Calculated properties

Cs6OCl4 (space group #167) by DFT-PBEsol → cell volume V (hexagonal axes) 2465 Å³, number of atoms in the cell 66, volume per atom 37.35 Å³
copper ruthenium oxide (CuRuO5) (space group #10) by r2SCAN+rVV10 → cell volume V (70 atoms) 759.5 Å³
W2Co2BP (space group #31) by MACE-MPA-0 (machine-learned potential) → cell volume V 132.7 Å³, number of formula units Z 2
Hf6Ge7Se7 (space group I4/mmm) by DFT (r2SCAN) → cell volume V (Z = 2) 776.4 Å³
molybdenum tungsten silicide (MoW5Si2) (space group #115) by DFT (r2SCAN) → cell volume V 118.3 Å³, number of atoms in the cell 8
SrBeSi2N4 (space group #146) by DFT (r2SCAN) → cell volume V (hexagonal axes, Z = 3) 287.3 Å³
indium tin vanadium oxide (In2SnV3O8) (space group #9) by PBE+U → cell volume V (56 atoms) 724.1 Å³, volume per atom 12.93 Å³
V2WO6 (space group P42/mnm) by r2SCAN+U → cell volume V (18 atoms) 191.9 Å³, volume per atom 10.66 Å³
In4AlP3As2 (space group #1) by PET-OMAD-S (machine-learned potential) → cell volume V (10 atoms) 253.5 Å³
lanthanum beryllium nitride (LaBe2N2) (space group #127) by DFT (r2SCAN) → cell volume V (10 atoms) 118.1 Å³
RbLiS2 (space group P3m1) by SevenNet-0+D3(BJ) (machine-learned potential) → cell volume V 414.5 Å³, number of formula units Z 4, volume per atom 25.91 Å³
Fr4NaLi3Te4 (space group I-42m) by DFT-PBEsol → cell volume V 870.3 Å³, number of formula units Z 2
TiAu4 (space group I4/m) by DFT (LDA) → cell volume V 161.8 Å³, number of formula units Z 2
calcium titanium nitride (Ca4TiN4) (space group #2) by PET-OMat-S (machine-learned potential) → cell volume V 287.2 Å³, number of formula units Z 2
Pb2STe (space group #166) by DFT-PBEsol → cell volume V (hexagonal axes) 351.5 Å³, number of formula units Z 3
Heusler Ni2VGa by MACE-MPA-0 (a learned potential that was trained on PBE), at its own relaxed structure and not DFT's → cell volume V (16 atoms) 195.7 Å³